Simulation summary

With r2SCAN with spin–orbit coupling, we obtain for holes in the valence band of Na2PdH2 (I4/mmm, #139) (remark: The undoped crystal's own electrons and holes change the coefficient by 10 μV/K or more up to 10²⁰ per cm³ at 300 K, up to 10²¹ at 600 K and up to 10²¹ at 900 K, and the second set's often at heavier doping and lower temperature too. Those values, of which some even have their sign reversed, hang on the overlap, and on giving electrons and holes the same relaxation time. r2SCAN can close a real gap. HSE06 gives these bands no gap) a thermopower at 300 K for a doping level of 1e+18 cm⁻³ of -28 μV K⁻¹, a thermopower at 300 K for a doping level of 1e+19 cm⁻³ of -28 μV K⁻¹, a thermopower at 300 K for a doping level of 1e+20 cm⁻³ of -28 μV K⁻¹ and a thermopower at 300 K for a doping level of 1e+21 cm⁻³ of 14 μV K⁻¹.

With HSE06 with spin–orbit coupling, we obtain for electrons in Y3BiO7 (Cmcm) a thermopower at 300 K for a doping level of 1e+18 cm⁻³ of -439 μV K⁻¹, a thermopower at 300 K for a doping level of 1e+19 cm⁻³ of -246 μV K⁻¹, a thermopower at 300 K for a doping level of 1e+20 cm⁻³ of -89 μV K⁻¹ and a thermopower at 300 K for a doping level of 1e+21 cm⁻³ of -23 μV K⁻¹.

With HSE06 with spin–orbit coupling, we obtain for holes in the valence band of Ca2CdP2 (Cmc21, #36) a thermopower at 300 K for a doping level of 1e+18 cm⁻³ of 427 μV K⁻¹, a thermopower at 300 K for a doping level of 1e+19 cm⁻³ of 238 μV K⁻¹, a thermopower at 300 K for a doping level of 1e+20 cm⁻³ of 104 μV K⁻¹ and a thermopower at 300 K for a doping level of 1e+21 cm⁻³ of 50 μV K⁻¹.

Calculations on electrons in Sr2Ge3O8 (C2/m) with r2SCAN with spin–orbit coupling yield a thermopower at 300 K for a doping level of 1e+18 cm⁻³ of -370 μV K⁻¹, a thermopower at 300 K for a doping level of 1e+19 cm⁻³ of -183 μV K⁻¹ and a thermopower at 300 K for a doping level of 1e+20 cm⁻³ of -54 μV K⁻¹.

With r2SCAN with spin–orbit coupling, we obtain for conduction electrons in high carnegieite (NaAlSiO4) a thermopower at 300 K for a doping level of 1e+18 cm⁻³ of -409 μV K⁻¹, a thermopower at 300 K for a doping level of 1e+19 cm⁻³ of -218 μV K⁻¹ and a thermopower at 300 K for a doping level of 1e+20 cm⁻³ of -69 μV K⁻¹.

With r2SCAN with spin–orbit coupling, we obtain for holes in CdSbS2Br (C2/m) a thermopower at 300 K for a doping level of 1e+18 cm⁻³ of 621 μV K⁻¹, a thermopower at 300 K for a doping level of 1e+19 cm⁻³ of 423 μV K⁻¹, a thermopower at 300 K for a doping level of 1e+20 cm⁻³ of 236 μV K⁻¹ and a thermopower at 300 K for a doping level of 1e+21 cm⁻³ of 75 μV K⁻¹.

With r2SCAN with spin–orbit coupling, we obtain for conduction electrons in CuTaF6 (R-3, #148) (remark: The undoped crystal's own electrons and holes change the coefficient by 10 μV/K or more up to 10¹⁹ per cm³ at 900 K, and the second set's often at heavier doping and lower temperature too. Those values, of which some even have their sign reversed, hang on the gap, and on giving electrons and holes the same relaxation time. r2SCAN usually makes a gap too narrow. HSE06 gives these bands a gap of 2.69 eV; The electrons are so heavy that they may hop rather than move in bands, which the calculation assumes) a thermopower at 300 K for a doping level of 1e+18 cm⁻³ of -838 μV K⁻¹, a thermopower at 300 K for a doping level of 1e+19 cm⁻³ of -639 μV K⁻¹, a thermopower at 300 K for a doping level of 1e+20 cm⁻³ of -441 μV K⁻¹ and a thermopower at 300 K for a doping level of 1e+21 cm⁻³ of -244 μV K⁻¹.

Calculations on conduction electrons in Ag9GaS6 (P1, #1) with HSE06 with spin–orbit coupling yield a thermopower at 300 K for a doping level of 1e+18 cm⁻³ of -255 μV K⁻¹, a thermopower at 300 K for a doping level of 1e+19 cm⁻³ of -96 μV K⁻¹ and a thermopower at 300 K for a doping level of 1e+20 cm⁻³ of -27 μV K⁻¹.

Calculations on holes in the valence band of CeHf3O8 (P1, #1) with HSE06 with spin–orbit coupling yield a thermopower at 300 K for a doping level of 1e+18 cm⁻³ of 642 μV K⁻¹, a thermopower at 300 K for a doping level of 1e+19 cm⁻³ of 445 μV K⁻¹, a thermopower at 300 K for a doping level of 1e+20 cm⁻³ of 254 μV K⁻¹ and a thermopower at 300 K for a doping level of 1e+21 cm⁻³ of 106 μV K⁻¹.

Calculations on holes in the valence band of CsSb2S4 (P-1, #2) with HSE06 with spin–orbit coupling yield a thermopower at 300 K for a doping level of 1e+18 cm⁻³ of 542 μV K⁻¹, a thermopower at 300 K for a doping level of 1e+19 cm⁻³ of 345 μV K⁻¹, a thermopower at 300 K for a doping level of 1e+20 cm⁻³ of 168 μV K⁻¹ and a thermopower at 300 K for a doping level of 1e+21 cm⁻³ of 51 μV K⁻¹.

With r2SCAN with spin–orbit coupling, we obtain for conduction electrons in ordered Sn0.5Ge0.5O2 (Cmmm, #65) a thermopower at 300 K for a doping level of 1e+18 cm⁻³ of -304 μV K⁻¹, a thermopower at 300 K for a doping level of 1e+19 cm⁻³ of -129 μV K⁻¹ and a thermopower at 300 K for a doping level of 1e+20 cm⁻³ of -34 μV K⁻¹.

With r2SCAN with spin–orbit coupling, we obtain for holes in the valence band of LaAl3O6 (C2/c, #15) a thermopower at 300 K for a doping level of 1e+18 cm⁻³ of 653 μV K⁻¹, a thermopower at 300 K for a doping level of 1e+19 cm⁻³ of 456 μV K⁻¹, a thermopower at 300 K for a doping level of 1e+20 cm⁻³ of 263 μV K⁻¹ and a thermopower at 300 K for a doping level of 1e+21 cm⁻³ of 96 μV K⁻¹.

With HSE06 with spin–orbit coupling, we obtain for holes in the valence band of ordered Sr0.5Ca0.5S (R-3m, #166) a thermopower at 300 K for a doping level of 1e+18 cm⁻³ of 522 μV K⁻¹, a thermopower at 300 K for a doping level of 1e+19 cm⁻³ of 327 μV K⁻¹, a thermopower at 300 K for a doping level of 1e+20 cm⁻³ of 154 μV K⁻¹ and a thermopower at 300 K for a doping level of 1e+21 cm⁻³ of 60 μV K⁻¹.

With r2SCAN with spin–orbit coupling, we obtain for holes in the valence band of AgAlSeS (Cc, #9) a thermopower at 300 K for a doping level of 1e+18 cm⁻³ of 652 μV K⁻¹, a thermopower at 300 K for a doping level of 1e+19 cm⁻³ of 456 μV K⁻¹, a thermopower at 300 K for a doping level of 1e+20 cm⁻³ of 275 μV K⁻¹ and a thermopower at 300 K for a doping level of 1e+21 cm⁻³ of 129 μV K⁻¹.

With HSE06 with spin–orbit coupling, we obtain for conduction electrons in BiTeSe3 (P21/m, #11) a thermopower at 300 K for a doping level of 1e+18 cm⁻³ of -1 μV K⁻¹, a thermopower at 300 K for a doping level of 1e+19 cm⁻³ of -1 μV K⁻¹, a thermopower at 300 K for a doping level of 1e+20 cm⁻³ of -1 μV K⁻¹ and a thermopower at 300 K for a doping level of 1e+21 cm⁻³ of -4 μV K⁻¹.

Calculations on holes in Ti2Ru3As2 (R3m) with r2SCAN with spin–orbit coupling (remark: The undoped crystal's own electrons and holes change the coefficient by 10 μV/K or more up to 10¹⁸ per cm³ at 600 K and up to 10¹⁹ at 900 K, and the second set's often at heavier doping and lower temperature too. Those values hang on the gap, and on giving electrons and holes the same relaxation time. r2SCAN usually makes a gap too narrow. HSE06 gives these bands a gap of 0.86 eV) yield a thermopower at 300 K for a doping level of 1e+18 cm⁻³ of 431 μV K⁻¹, a thermopower at 300 K for a doping level of 1e+19 cm⁻³ of 247 μV K⁻¹, a thermopower at 300 K for a doping level of 1e+20 cm⁻³ of 114 μV K⁻¹ and a thermopower at 300 K for a doping level of 1e+21 cm⁻³ of 41 μV K⁻¹.

Calculations on conduction electrons in Ag(C4H4N2)(NO2) (C2/c, #15) with r2SCAN with spin–orbit coupling yield a thermopower at 300 K for a doping level of 1e+18 cm⁻³ of -543 μV K⁻¹, a thermopower at 300 K for a doping level of 1e+19 cm⁻³ of -347 μV K⁻¹, a thermopower at 300 K for a doping level of 1e+20 cm⁻³ of -166 μV K⁻¹ and a thermopower at 300 K for a doping level of 1e+21 cm⁻³ of -72 μV K⁻¹.

With r2SCAN with spin–orbit coupling, we obtain for holes in the valence band of InVO2(SeO3)2 (Pm, #6) a thermopower at 300 K for a doping level of 1e+18 cm⁻³ of 615 μV K⁻¹, a thermopower at 300 K for a doping level of 1e+19 cm⁻³ of 417 μV K⁻¹, a thermopower at 300 K for a doping level of 1e+20 cm⁻³ of 225 μV K⁻¹ and a thermopower at 300 K for a doping level of 1e+21 cm⁻³ of 70 μV K⁻¹.

With r2SCAN with spin–orbit coupling, we obtain for holes in the valence band of AgIn2SbTe2 (I-4m2, #119) (remark: The undoped crystal's own electrons and holes change the coefficient by 10 μV/K or more up to 10¹⁹ per cm³ at 300 K, up to 10¹⁹ at 600 K and up to 10²⁰ at 900 K, and the second set's often at heavier doping and lower temperature too. Those values, of which some even have their sign reversed, hang on the gap, and on giving electrons and holes the same relaxation time. r2SCAN usually makes a gap too narrow. HSE06 gives these bands a gap of 0.28 eV) a thermopower at 300 K for a doping level of 1e+19 cm⁻³ of 200 μV K⁻¹, a thermopower at 300 K for a doping level of 1e+20 cm⁻³ of 93 μV K⁻¹ and a thermopower at 300 K for a doping level of 1e+21 cm⁻³ of 31 μV K⁻¹.

Calculations on conduction electrons in Ca2Zn2P3 (C2/m, #12) with HSE06 with spin–orbit coupling yield a thermopower at 300 K for a doping level of 1e+18 cm⁻³ of -512 μV K⁻¹, a thermopower at 300 K for a doping level of 1e+19 cm⁻³ of -316 μV K⁻¹ and a thermopower at 300 K for a doping level of 1e+20 cm⁻³ of -131 μV K⁻¹.

With HSE06 with spin–orbit coupling, we obtain for conduction electrons in pyrochlore bismuth platinate a thermopower at 300 K for a doping level of 1e+18 cm⁻³ of -742 μV K⁻¹, a thermopower at 300 K for a doping level of 1e+19 cm⁻³ of -544 μV K⁻¹, a thermopower at 300 K for a doping level of 1e+20 cm⁻³ of -347 μV K⁻¹ and a thermopower at 300 K for a doping level of 1e+21 cm⁻³ of -163 μV K⁻¹.

Calculations on conduction electrons in LiRh2Si2 (P4/mbm, #127) with r2SCAN with spin–orbit coupling (remark: The undoped crystal's own electrons and holes change the coefficient by 10 μV/K or more up to 10²¹ per cm³ at 300 K, up to 10²¹ at 600 K and up to 10²¹ at 900 K, and the second set's often at heavier doping and lower temperature too. Those values, of which some even have their sign reversed, hang on the overlap, and on giving electrons and holes the same relaxation time. HSE06 gives these bands no gap) yield a thermopower at 300 K for a doping level of 1e+18 cm⁻³ of 4 μV K⁻¹, a thermopower at 300 K for a doping level of 1e+19 cm⁻³ of 4 μV K⁻¹, a thermopower at 300 K for a doping level of 1e+20 cm⁻³ of 4 μV K⁻¹ and a thermopower at 300 K for a doping level of 1e+21 cm⁻³ of 2 μV K⁻¹.

With HSE06 with spin–orbit coupling, we obtain for conduction electrons in niobium tetratelluride (P4/mcc, #124) a thermopower at 300 K for a doping level of 1e+18 cm⁻³ of -7 μV K⁻¹, a thermopower at 300 K for a doping level of 1e+19 cm⁻³ of -7 μV K⁻¹, a thermopower at 300 K for a doping level of 1e+20 cm⁻³ of -6 μV K⁻¹ and a thermopower at 300 K for a doping level of 1e+21 cm⁻³ of -5 μV K⁻¹.

Calculations on electrons in AgAsF6 (R-3) with r2SCAN with spin–orbit coupling yield a thermopower at 300 K for a doping level of 1e+18 cm⁻³ of -434 μV K⁻¹, a thermopower at 300 K for a doping level of 1e+19 cm⁻³ of -241 μV K⁻¹ and a thermopower at 300 K for a doping level of 1e+20 cm⁻³ of -84 μV K⁻¹.